DFT results

formula, symmetry, method, remark, result
SiGe, R-3m, PBEsol, -, cell volume V (hexagonal axes) 255.3 Å³; number of formula units Z 6; volume per atom 21.28 Å³
TaAl2CaS6, P-1, r²SCAN+rVV10, -, cell volume V (80 atoms) 1743 Å³; volume per atom 21.79 Å³
Pd3Cd, P63/mmc, r2SCAN, -, cell volume V 127.2 Å³; number of atoms in the cell 8; volume per atom 15.90 Å³
HgPbF8, P4/mbm, r2SCAN, -, cell volume V 296.8 Å³; number of formula units Z 2
La2RuAgGa, P21/m, r2SCAN, -, cell volume V 246.6 Å³; number of formula units Z 2
Ba3Sb, P21/m, r²SCAN+rVV10, -, cell volume V (Z = 2) 435.5 Å³
PdNi2Ti2, C2/m, r2SCAN, doubtful: it relaxed to a cell whose proportions differ from the given one's by over 8%, cell volume V (Z = 2) 135.2 Å³
HfZrO4, P21/c, BLYP, -, cell volume V (12 atoms) 159.4 Å³